| Crystal | Space group | Method | Result |
|---|---|---|---|
| Li2Co5Si4O14 | P-1 | PBE+U | unit cell volume (Z = 1) 284.0 Å³; volume per atom 11.36 Å³ |
| GaVNi2 | Fm-3m | B3LYP | unit cell volume 196.6 Å³; number of formula units Z 4; volume per atom 12.29 Å³ |
| B2 AgLa | - | r2SCAN meta-GGA | volume of the unit cell 55.70 Å³; number of formula units Z 1 |
| TiHfCa2O6 | I4/m | HSE06 hybrid DFT | conventional cell volume 239.5 Å³; number of formula units Z 2 |
| InBN2 | I-42d | DFT (PBE) | cell volume (16 atoms) 157.0 Å³; volume per atom 9.815 Å³ |
| FeNiCs2O4 | I-4 | r2SCAN+U | volume of the unit cell 289.6 Å³; number of atoms in the cell 16; volume per atom 18.10 Å³ |
| Ni9La2Mg | R3m | DFT (PBE) | cell volume (hexagonal axes) 523.4 Å³; number of atoms in the cell 36; volume per atom 14.54 Å³ |
| GeSi7 | Cmm2 | MACE-MPA-0 (machine-learned potential) | unit cell volume (16 atoms) 349.2 Å³ |
| AgLaSrS3 | C2/m | r2SCAN meta-GGA | unit cell volume (Z = 4) 603.6 Å³ |
| NbLaBa2O6 | Fm-3m | PET-OMat-S (machine-learned potential) | conventional cell volume (Z = 4) 676.8 Å³ |
| Ni5VAs | P4/mmm | r2SCAN meta-GGA | unit cell volume 83.96 Å³; number of formula units Z 1; volume per atom 11.99 Å³ |
| orthorhombic tridymite (SiO2) | C2221 | r2SCAN meta-GGA | conventional cell volume 358.6 Å³; number of formula units Z 8 |
| Pd2YSrP2 | P-3m1 | r2SCAN meta-GGA | unit cell volume 122.2 Å³; number of atoms in the cell 6 |
| TiSiOF6 | P21/c | r2SCAN+rVV10 | volume of the unit cell 910.1 Å³; number of atoms in the cell 72 |
| Al2CdO4 | Imma | SevenNet-l3i5 (machine-learned potential) | unit cell volume 306.7 Å³; number of atoms in the cell 28 |
| Ni2LaGe2 | I4/mmm | DFT (PBEsol) | volume of the conventional unit cell 168.8 Å³; number of atoms in the cell 10; volume per atom 16.88 Å³ |
| L12 FePd3 | Pm-3m | PET-OMat-S (machine-learned potential) | volume of the conventional unit cell (4 atoms) 58.76 Å³; volume per atom 14.69 Å³ |
| InAs | Pa-3 | GFN1-xTB (tight binding) | unit-cell volume (Z = 8) 384.5 Å³ |
| IrRhFeSc | F-43m | r2SCAN meta-GGA | volume of the conventional unit cell 239.5 Å³; number of atoms in the cell 16 |
| Rb5Sc3Mo2S10 | C2/m | r2SCAN+rVV10 | cell volume 931.6 Å³; number of atoms in the cell 40 |
| Cu2Ta2Se5 | Cmcm | r2SCAN+rVV10 | unit-cell volume (36 atoms) 723.6 Å³; volume per atom 20.10 Å³ |
| Ga2SrS2Se2 | Cccm | r2SCAN meta-GGA | cell volume V (28 atoms) 716.5 Å³ |
| BiZn5Ba4 | C2/m | PET-MAD-S 1.6 (machine-learned potential) | unit cell volume (Z = 2) 622.2 Å³ |
| Ca4TeSeF4 | Cmmm | r2SCAN meta-GGA | unit cell volume (20 atoms) 370.8 Å³; volume per atom 18.54 Å³ |
| Pt | Fm-3m | PBE+rVV10L | unit cell volume (4 atoms) 61.82 Å³ |
| In6Fe6Y | Immm | r2SCAN meta-GGA | unit-cell volume (26 atoms) 457.1 Å³ |
| C20H6F10N2 | P-1 | r2SCAN+rVV10 | unit cell volume 396.7 Å³; number of formula units Z 1; volume per atom 10.44 Å³ |
| SnPbSe2 | P4/mmm | PET-OMAD-S (machine-learned potential) | unit cell volume (4 atoms) 109.7 Å³ |
| ZrAlFe2Ir2Ga2 | P-4m2 | r2SCAN meta-GGA | volume of the conventional unit cell (Z = 1) 110.0 Å³ |
| β-TeO2 | - | HSE06+D3 | cell volume (24 atoms) 359.8 Å³ |
| VNa3S3Se | R3m | MACE-MPA-0 (machine-learned potential) | volume of the unit cell (hexagonal axes) 977.5 Å³; number of formula units Z 3 |
| Hf2S | P63/mmc | HSEsol | volume of the conventional unit cell 113.6 Å³; number of atoms in the cell 6 |